Simulation summary

optB88-vdW gives the Li-Rh-Ga compound Li2RhGa (F-43m) a unit cell volume of 217.0 Å³, a number of formula units Z of 4 and a volume per atom of 13.56 Å³.
DFT (PBEsol) gives Ga5PAsSb3 (R3m) a unit cell volume (hexagonal axes, 30 atoms) of 769.0 Å³ and a volume per atom of 25.63 Å³.
SevenNet-l3i5 (machine-learned potential) predicts that the strontium manganese cobalt oxide Sr2MnCoO6 (Fm-3m) has a conventional cell volume of 473.6 Å³, a number of atoms in the cell of 40 and a volume per atom of 11.84 Å³.
r2SCAN+D3(BJ) gives HfZrI4Cl2 (C2) a unit-cell volume (16 atoms) of 567.6 Å³ and a volume per atom of 35.47 Å³.